Computed values

When La2YSn in P4/mmm is calculated with SCAN+rVV10, the volume of the unit cell is 119.9 Å³ and the number of formula units Z is 1.
When Pd$_4$Ni in Fmmm, No. 69 is calculated with DFT-PBEsol, the volume of the unit cell (20 atoms) is 276.0 Å³ and the volume per atom is 13.80 Å³.
When Lu$_3$Te$_4$ in Cmmm, No. 65 is calculated with DFT-r2SCAN, the conventional cell volume (14 atoms) is 433.6 Å³.
When Ag$_3$CrS$_4$ in Pmn2$_1$, No. 31 is calculated with DFT-r2SCAN, the cell volume is 347.5 Å³, the number of formula units Z is 2 and the volume per atom is 21.72 Å³.
We ran DFT-r2SCAN on ScHf$_3$N$_4$ in Pm-3m, No. 221 and found that its volume of the conventional unit cell is 91.44 Å³, its number of formula units Z is 1 and its volume per atom is 11.43 Å³.
We ran DFT-HSE06 on Pd$_2$InHf in P4/mmm, No. 123 and found that its conventional cell volume (4 atoms) is 72.75 Å³ and its volume per atom is 18.19 Å³.
We ran DFT-PBEsol on K$_2$Na$_3$LiNi$_2$O$_4$ in C222, No. 21 and found that its unit cell volume is 365.6 Å³ and its number of atoms in the cell is 24.
We ran r2SCAN+rVV10 on Tl2HgSiTe4 in I-42m and found that its cell volume is 502.9 Å³ and its number of formula units Z is 2.
When CaAl$_2$Se$_4$ in I-42m, No. 121 is calculated with DFT-r2SCAN, the volume of the conventional unit cell (Z = 2) is 400.9 Å³ and the volume per atom is 28.64 Å³.
When SmCrGe$_3$ in P6$_3$/mmc, No. 194 is calculated with DFT-PBE, the unit cell volume is 185.5 Å³, the number of atoms in the cell is 10 and the volume per atom is 18.55 Å³.
We ran DFT-r2SCAN on KLi5O3 in P4/nmm and found that its unit cell volume (Z = 2) is 176.0 Å³.
We ran r2SCAN+rVV10 on MgIrAl$_2$ in P4/mmm, No. 123 and found that its unit cell volume (Z = 1) is 64.84 Å³.
We ran DFT-r2SCAN on Ca$_2$SnGe$_2$ in P4/mbm, No. 127 and found that its volume of the unit cell is 245.1 Å³ and its number of formula units Z is 2.
When CaNb2O6 in P4/mmm is calculated with DFT-r2SCAN, the conventional cell volume (9 atoms) is 120.9 Å³.
We ran optB88-vdW on Cu$_2$HgSnS$_4$ in I-42m, No. 121 and found that its unit cell volume is 358.5 Å³ and its number of formula units Z is 2.
We ran DFT-HSE06 on CsPN$_2$ in Fd-3m, No. 227 and found that its unit cell volume (32 atoms) is 437.6 Å³.
We ran PET-OMat-S (machine-learned potential) on Ga$_3$In$_2$Bi$_3$Sb$_2$ in C2, No. 5 and found that its unit cell volume (20 atoms) is 693.5 Å³.
When ZrNbZn$_2$ in Amm2, No. 38 is calculated with DFT-PBE, the cell volume is 141.9 Å³ and the number of formula units Z is 2.
We ran DFT-PBEsol on Mn3FePd4 in P4/mmm (remark: not the ground state) and found that its unit cell volume is 112.7 Å³ and its number of atoms in the cell is 8.
When LiNb3Te6 in P-3m1 is calculated with r2SCAN+D4, the unit cell volume is 253.8 Å³ and the number of formula units Z is 1.
We ran DFT-r2SCAN on TiNb$_2$Al in P4$_2$/mmc, No. 131 and found that its cell volume is 137.4 Å³, its number of formula units Z is 2 and its volume per atom is 17.17 Å³.
When PbMgCdBr$_6$ in P-31c, No. 163 is calculated with r2SCAN+rVV10, the cell volume is 544.1 Å³ and the number of formula units Z is 2.
We ran rev-vdW-DF2 on CrFeBr$_6$ in R3, No. 146 (remark: not the ground state) and found that its unit cell volume (hexagonal axes) is 640.1 Å³, its number of formula units Z is 3 and its volume per atom is 26.67 Å³.
We ran rev-vdW-DF2 on Mg2Al2Se5 in P-3m1 and found that its volume of the unit cell (9 atoms) is 211.0 Å³ and its volume per atom is 23.45 Å³.
When NaScMnCl$_6$ in P312, No. 149 is calculated with DFT-HSE06, the unit cell volume (Z = 1) is 228.1 Å³.
We ran DFT-HSE06 on SrMg$_2$Zn$_6$ in Immm, No. 71 and found that its volume of the conventional unit cell (18 atoms) is 381.6 Å³.
When PbCd$_2$Se$_3$ in P-3m1, No. 164 is calculated with PET-MAD-S 1.6 (machine-learned potential), the unit-cell volume is 149.8 Å³ and the number of atoms in the cell is 6.
When Ga$_3$AlP$_3$Sb in R3m, No. 160 is calculated with HISS+SOC, the unit cell volume (hexagonal axes) is 528.9 Å³, the number of formula units Z is 3 and the volume per atom is 22.04 Å³.
When Cu2CdCl4 in I-42m is calculated with DFT-r2SCAN, the conventional cell volume (Z = 2) is 324.4 Å³ and the volume per atom is 23.17 Å³.
When AlMgZnSbO$_6$ in R3, No. 146 is calculated with SevenNet-l3i5+D3(BJ) (machine-learned potential), the cell volume (hexagonal axes, Z = 3) is 305.1 Å³.
When Cs2(OH)2·H2O in C2 is calculated with DFT-r2SCAN, the volume of the unit cell (Z = 2) is 287.3 Å³.
When Ta$_3$V$_2$Ru$_5$ in P2/m, No. 10 is calculated with DFT-PBE, the volume of the unit cell (Z = 1) is 151.7 Å³.